Calculated properties

compound  space group  functional  result
Co$_3$Se$_4$  C2/m  r2SCAN  Curie–Weiss θ -287 K
FrFeCr$_2$O$_8$  P-3  r2SCAN+U  Curie–Weiss θ -21 K
MgFeVP$_4$O$_{14}$  P1  r2SCAN+U  Curie–Weiss θ -11 K
Cr$_2$F$_7$  Imma  r2SCAN+U  Curie–Weiss θ -35 K
Ni$_2$BiK$_3$O$_6$  C2/m  r2SCAN+U  Curie–Weiss θ 11 K
Al$_2$HfSc$_4$  R$\bar{3}$m  r2SCAN  Curie–Weiss θ 88 K; spin-wave bandwidth 327 meV
V$_2$Sc$_2$O$_7$  C2/m  r2SCAN+U  Curie–Weiss θ 706 K
TaNiLi$_4$O$_6$  C2  r2SCAN+U  Curie–Weiss θ 0.67 K
V$_4$O$_3$F$_9$  P1  r2SCAN+U  Curie–Weiss θ 258 K
FeBO$_3$  P6$_3$/mmc  r2SCAN+U  Curie–Weiss θ -173 K
V$_2$Gd$_5$O$_{12}$  C2  r2SCAN+U  Curie–Weiss θ -16 K
OsAc$_2$O$_6$  P2$_1$/c  r2SCAN  Curie–Weiss θ -17 K